| Formula | Space group | Case | Functional | Remark | Result |
|---|---|---|---|---|---|
| MgZn3Se4 | I-42m | (102) surface, ending in MgZn3Se4 over MgZn3Se4, from the bulk band edges | HSE06 hybrid DFT | - | surface ionization potential 6.5 eV |
| GeSi2O6 | P43212 | (103) surface | r2SCAN meta-GGA | - | surface ionization potential 7.5 eV |
| Hg3S2Se(11-20) slab | P3m1 | slab thickness = 8.4 Å | DFT-LDA | doubtful: the cells may differ in a second way, such as a distortion that only some of them made, so their differences needn't come from the stated change | surface ionization potential 5.7 eV |
| Al6TeO12 | R-3 | (0001) surface | r2SCAN meta-GGA | - | surface ionization potential 7.2 eV |
| SrV(BO3)2(100) slab | P-1 | terminated by half a layer of O, with B, O, half a layer of O and SrV beneath, from the bulk band edges | HSE06 hybrid DFT | - | surface ionization potential 7.2 eV |
| InGaAl3P5(100) slab | Imm2 | slab thickness = 7.8 Å | DFT-LDA | - | surface ionization potential 5.6 eV |
| Cu(IO3)2 | P21 | (001) surface, ending in I over O and O, from the bulk band edges | HSE06 hybrid DFT | - | surface ionization potential 7.1 eV |
| SrIrTeO6(10-11) slab | P312 | O-terminated, with O and Te beneath, from the bulk band edges | HSE06 hybrid DFT | - | surface ionization potential 6.5 eV |
| Rb2RhF6(11-20) slab | P-3m1 | slab thickness = 8.8 Å | r2SCAN+D3(BJ) | - | surface ionization potential 6.3 eV |
| HfSnO4 | Cmmm | (110) surface, ending in O over Sn, from the bulk band edges | r2SCAN meta-GGA | - | surface ionization potential 8.4 eV |
| KLiS | - | (100) film, thickness ≈ 13 Å, Cs substituted for the outermost K | DFT (PBEsol) | - | ionization potential 3.5 eV |
| Rb2CuBr2Cl2(110) slab | Cmce | terminated by half a layer of Cl, with half a layer of Br, half a layer of Rb, half a layer of Cu, half a layer of Rb, half a layer of Br, half a layer of Cl and Cl beneath, from the bulk band edges | HSE06 hybrid DFT | - | surface ionization potential 7.1 eV |
| α-Tb2Si2O7(001) slab | - | O-terminated, with O, O and Si beneath, from the bulk band edges | HSE06 hybrid DFT | 4f levels left out | surface ionization potential 8.1 eV |
| CaGa2As2(10-14) slab | R-3m | Ga-terminated, with CaAs2 beneath, from the bulk band edges | r2SCAN meta-GGA | - | surface ionization potential 3.1 eV |
| Cu2BeSnSe4(103) slab | I-4 | terminated by half a layer of Sn, with Se beneath, from the bulk band edges | HSE06 hybrid DFT | - | surface ionization potential 5.5 eV |
| Cd4ZnTe5(100) slab | I-4 | slab thickness = 5.1 Å | r2SCAN+D4 | - | surface ionization potential 5.5 eV |